crystal & space group & functional & permittivity at 633 nm (ε1) & permittivity at 633 nm (ε2) \\
\hline
Pd2AlSn & P4/mmm, No. 123 & r²SCAN & -11 & 22 \\
YPt7Ge2 & I4/mmm, No. 139 & r²SCAN & 4.8 & 27 \\
Ca5Si3 & I4/mcm, No. 140 & r²SCAN & 15 & 12 \\
BaPd12Si6 & R-3m, No. 166 & r²SCAN & 1.4 & 15 \\
ScHfNi2Sb2 & I-42d & r²SCAN & 16 & 10 \\
Mg4Ag15Al & P4/mmm & r²SCAN & -15 & 1.8 \\
HfAsS & Immm, No. 71 & r²SCAN & 16 & 16 \\
BaGa12Ge4 & Im-3, No. 204 & r²SCAN & -9.7 & 27 \\